Within DFT-r2SCAN, HfIn₄Ti₃ (Pmma, orthorhombic) is found to have a maximum spin moment within an atomic sphere of 0.93 μ_B and an energy difference E_non-AM − EAM between the most stable non-altermagnetic and altermagnetic orders of -13 meV per magnetic atom.

Within DFT-HSE06, AlNiTa (Imma, orthorhombic) is found to have a formation enthalpy of -0.46 eV per atom.

Within r2SCAN+rVV10, K₂SnTe₆U₂ (C2/m, monoclinic) is found to have a maximum spin moment within an atomic sphere of 2.26 μ_B.

The oxygen vacancy (VO) in α-strontium phosphate (Wyck. 18h, x/a = 0.16, y/b = 0.84, z/c = 0.57) was studied in DFT-HSE06 (remark: further charges may be stable), where its (2+/0) transition level above the valence band equals 3.24 eV and its (2+/0) transition level below the conduction band equals 4.20 eV.

Within PBE0, CuGa₃K₂Se₆ (C2/c, monoclinic) is found to have a computed min. direct gap of 2.96 eV.

Within PBEsol+DMFT, VZnCd2Sn3 (C2/m) (remark: not the ground state) is found to have a computed band gap Eg of 0.00 eV.

Within DFT-r2SCAN, Li₂B₁₀H₁₀ (lithium closo-decaborate) (P6₄22, hexagonal) (remark: signs depend on the cell's orientation) is found to have a lattice contribution to the linear electro-optic coefficient r41 of 0.03 pm/V.

orthorhombic SnS(100) on a rhombohedral Ge₄As₂Te₇(0001) substrate was studied in r2SCAN+rVV10, where its work of separation equals 0.32 J/m^2, its shortest nearest-neighbour distance across the interface equals 3.45 Å and its interface dipole equals -0.06 eV.

Within r2SCAN+U, the (011) face of NbO₅W (P1̄, triclinic) is found to have a γ_surf of 0.94 J/m^2.

Fe3Co (Cmme) was studied in r2SCAN+SOC, where its magnetic anisotropy field HK equals 0.15 T, its hardness parameter κ equals 0.17 and its magnetic polarization J (spin only) equals 2.49 T. In the lab, Fe3Co (phase not stated) shows a saturation magnetisation of 2.504 T (298 K).

Within DFT-r2SCAN, As₆CaO₂₄Ti₄ (R3̄, rhombohedral) (temperature: 300 K) is found to have a lattice contribution to the thermal conductivity along a within one grain of size 100 nm of 1.5 W/(m K), a lattice thermal conductivity along the b axis within a single 100 nm grain of 1.5 W/(m K) and a c-axis lattice thermal conductivity of a single 100 nm grain of 1.6 W/(m K).

Cl₄Mo₃S₇ (P2₁/c, monoclinic) was studied in r2SCAN+rVV10, where its energy above the ground-state hull equals 0.0 meV atom⁻¹, its atomization energy per atom equals 4.07 eV per atom and its theoretical density equals 3.29 g cm⁻³.